Calculated properties

Compound & Space group & Theory & Remark & Result & experimental value \\
\hline
glassy Al$_{0.76}$Hf$_{0.18}$La$_{0.06}$O$_{1.59}$ & - & r²SCAN+rVV10 & a learned potential made the glass & material density 4.846 g/cm³; E 143.658 GPa; average coordination number of the cations 5.115; average bond distance 1.943 Å; energy of formation -3.361 eV atom⁻¹ & - \\
orthorhombic ScHf$_{5}$CuTe$_{2}$ & Amm2, orthorhombic & r²SCAN+rVV10 & - & D$_{calc}$ 11.24 g/cm³; signed distance to the hull of all other phases (positive above) 62 meV/atom; cohesive energy (E$_{coh}$) 5.70 eV atom⁻¹; density of states at the Fermi level 0.56 per eV per atom & - \\
cubic Ti$_{6}$MoFe & Pm-3, cubic & r²SCAN & - & D$_{calc}$ 5.868 g/cm³; average distance from each atom to its closest neighbor 2.499 Å; lattice parameter a 4.990 Å; average bond length from Ti to its 14 closest atoms 2.900 Å & - \\
tetragonal CoNi$_{2}$Sn & P4/mmm, tetragonal & GGA-PBEsol & - & D$_{calc}$ 9.869 g/cm³; average distance from each atom to its closest neighbor 2.578 Å; lattice parameter a 3.646 Å; cell length c 3.734 Å; mean distance between the cobalt site and the 12 closest atoms 2.599 Å & - \\
monoclinic Ag$_{5}$ZnBeAl$_{5}$Te$_{12}$ & C2, monoclinic & HSEsol & - & D$_{calc}$ 5.46 g/cm³ & - \\
Rh2Mo3O12 & Pbcn & r²SCAN+U & - & D$_{calc}$ 4.14 g/cm³; signed distance to the hull of all other phases (positive above) 29 meV/atom & - \\
LaYPtRh & Amm2 & r²SCAN & - & D$_{calc}$ 9.495 g/cm³; average distance from each atom to its closest neighbor 2.909 Å; lattice parameter a 4.238 Å; b 3.903 Å; cell length c 11.12 Å; mean distance between the rhodium site and the 9 closest atoms 2.991 Å & - \\
monoclinic CaSn(CO$_{3}$)$_{2}$ & P2$_{1}$/c, monoclinic & r²SCAN+rVV10 & - & D$_{calc}$ 3.51 g/cm³; signed distance to the hull of all other phases (positive above) 79 meV/atom; cohesive energy (E$_{coh}$) 5.78 eV atom⁻¹ & - \\
hexagonal Ba$_{4}$Au$_{3}$Ge$_{5}$ & P-6m2, hexagonal & r²SCAN & - & D$_{calc}$ 7.35 g/cm³ & - \\
tetragonal PbPtSnO$_{6}$ & P4$_{2}$nm, tetragonal & r²SCAN+rVV10 & - & D$_{calc}$ 9.32 g/cm³; signed distance to the hull of all other phases (positive above) 55 meV/atom; cohesive energy (E$_{coh}$) 4.51 eV atom⁻¹ & - \\
trigonal Li$_{3}$PtAg$_{5}$Sn$_{3}$ & P3m1, trigonal & r²SCAN & - & D$_{calc}$ 8.73 g/cm³; signed distance to the hull of all other phases (positive above) 44 meV/atom; cohesive energy (E$_{coh}$) 3.15 eV atom⁻¹; density of states at the Fermi level 0.24 per eV per atom & - \\
glassy Si$_{0.4}$Ge$_{0.28}$Se$_{0.19}$Te$_{0.13}$ & - & r²SCAN+rVV10 & a learned potential made the glass & material density 4.087 g/cm³; E 52.745 GPa; mean number of nearest neighbours 3.370; average bond distance 2.433 Å; energy of formation 0.024 eV atom⁻¹ & - \\
monoclinic BaAs & C2/m, monoclinic & GGA-PBEsol & - & D$_{calc}$ 5.514 g/cm³; average distance from each atom to its closest neighbor 2.860 Å; lattice parameter a 11.44 Å; b 4.518 Å; cell length c 5.004 Å; lattice parameter β (conventional cell) 98.71 degrees & - \\
triclinic SnV$_{2}$Br$_{6}$ & P-1, triclinic & r²SCAN+rVV10 & - & D$_{calc}$ 4.46 g/cm³; cohesive energy (E$_{coh}$) 3.52 eV atom⁻¹ & - \\
glassy Al$_{0.87}$Y$_{0.08}$Hf$_{0.05}$O$_{1.52}$ & - & r²SCAN+rVV10 & a learned potential made the glass & material density 3.753 g/cm³; E 151.746 GPa; average coordination number of the cations 4.804; average bond distance 1.880 Å; energy of formation -3.304 eV atom⁻¹ & - \\
trigonal V$_{5}$CrGa$_{3}$N$_{3}$ & P3m1, trigonal & r²SCAN & - & D$_{calc}$ 6.48 g/cm³; signed distance to the hull of all other phases (positive above) 54 meV/atom; cohesive energy (E$_{coh}$) 4.92 eV atom⁻¹; density of states at the Fermi level 0.54 per eV per atom & - \\
hexagonal Zr$_{2}$RuAl$_{3}$ & P6$_{3}$/mmc, hexagonal & r²SCAN & - & D$_{calc}$ 5.90 g/cm³; signed distance to the hull of all other phases (positive above) 3 meV/atom; cohesive energy (E$_{coh}$) 5.43 eV atom⁻¹; density of states at the Fermi level 0.58 per eV per atom & - \\
Mn2Ru4SiGe & P4/mmm & GGA-PBEsol & - & D$_{calc}$ 10.01 g/cm³; average distance from each atom to its closest neighbor 2.538 Å; lattice parameter a 4.159 Å; cell length c 5.900 Å; mean distance between the ruthenium site and the 14 closest atoms 2.718 Å & - \\
monoclinic Cu(BF$_{4}$)F & P2$_{1}$/c, monoclinic & r²SCAN & - & D$_{calc}$ 3.20 g/cm³; signed distance to the hull of all other phases (positive above) 19 meV/atom; cohesive energy (E$_{coh}$) 4.58 eV atom⁻¹ & - \\
orthorhombic Ta$_{8}$Sn & Immm, orthorhombic & r²SCAN & - & D$_{calc}$ 15.67 g/cm³; signed distance to the hull of all other phases (positive above) 58 meV/atom; cohesive energy (E$_{coh}$) 7.45 eV atom⁻¹; density of states at the Fermi level 0.89 per eV per atom & - \\
InSbSe3 & P21/m & r²SCAN+rVV10 & - & D$_{calc}$ 5.84 g/cm³; signed distance to the hull of all other phases (positive above) 14 meV/atom; cohesive energy (E$_{coh}$) 3.19 eV atom⁻¹ & InSbSe3 (α, orthorhombic): density 6.16 g/cm³ \\
monoclinic Li$_{2}$YSc$_{6}$ZrV$_{2}$N$_{11}$ & Pm, monoclinic & r²SCAN & - & D$_{calc}$ 4.77 g/cm³; signed distance to the hull of all other phases (positive above) 86 meV/atom; cohesive energy (E$_{coh}$) 6.07 eV atom⁻¹; density of states at the Fermi level 0.16 per eV per atom & - \\
cubic Li$_{2}$PdH$_{6}$ & Fm-3m, cubic & r²SCAN+rVV10 & - & D$_{calc}$ 2.88 g/cm³; signed distance to the hull of all other phases (positive above) 47 meV/atom; cohesive energy (E$_{coh}$) 2.65 eV atom⁻¹ & - \\
rhombohedral TlMo$_{6}$S$_{8}$ & R-3, rhombohedral & r²SCAN & - & D$_{calc}$ 5.86 g/cm³ & - \\